Computed values

We ran r2SCAN on RbLaNb2O7 (space group Imma, #74) and found that its average surface energy γ_avg of the Wulff particle is 0.50 J/m^2, its proportion of the equilibrium particle surface occupied by the dominant facet type is 58 %, its equilibrium crystal shape (ECS) flatness is 2.88, its elongation of the equilibrium morphology is 1.17, its particle sphericity from the Wulff construction is 0.74 and its formation energy of a 5-nanometer particle is -3.019 eV atom⁻¹.

We ran r2SCAN+rVV10 on Li2EuTe2 (space group P-3m1) (face: (0 0 1)) and found that its average surface energy γ_avg of the Wulff particle is 0.40 J/m^2, its proportion of the equilibrium particle surface occupied by the dominant facet type is 76 %, its equilibrium crystal shape (ECS) flatness is 1.25, its elongation of the equilibrium morphology is 1, its particle sphericity from the Wulff construction is 0.84 and its formation energy of a 5-nanometer particle is -1.389 eV atom⁻¹.

When AcOBr (space group P4/nmm) (face: (0 0 1)) is calculated with r2SCAN, the average surface energy γ_avg of the Wulff particle is 0.31 J/m^2, the proportion of the equilibrium particle surface occupied by the dominant facet type is 71 %, the equilibrium crystal shape (ECS) flatness is 4.98, the elongation of the equilibrium morphology is 1, the particle sphericity from the Wulff construction is 0.62 and the formation energy of a 5-nanometer particle is -3.222 eV atom⁻¹.

When Y3CNF2 (space group P21/m) is calculated with r2SCAN, the average surface energy γ_avg of the Wulff particle is 0.56 J/m^2, the proportion of the equilibrium particle surface occupied by the dominant facet type is 61 %, the equilibrium crystal shape (ECS) flatness is 3.53, the elongation of the equilibrium morphology is 1.01, the particle sphericity from the Wulff construction is 0.66 and the formation energy of a 5-nanometer particle is -2.371 eV atom⁻¹.

We ran r2SCAN on BaNb2O3(PO4)2 (space group R32, #155) and found that its average surface energy γ_avg of the Wulff particle is 0.84 J/m^2, its proportion of the equilibrium particle surface occupied by the dominant facet type is 42 %, its equilibrium crystal shape (ECS) flatness is 1.64, its elongation of the equilibrium morphology is 1, its particle sphericity from the Wulff construction is 0.89 and its formation energy of a 5-nanometer particle is -2.767 eV atom⁻¹.

We ran r2SCAN on HfSi3 (space group Cmcm, #63) and found that its average surface energy γ_avg of the Wulff particle is 1.30 J/m^2, its proportion of the equilibrium particle surface occupied by the dominant facet type is 48 %, its equilibrium crystal shape (ECS) flatness is 1.1, its elongation of the equilibrium morphology is 1.1, its particle sphericity from the Wulff construction is 0.94 and its formation energy of a 5-nanometer particle is -0.144 eV atom⁻¹.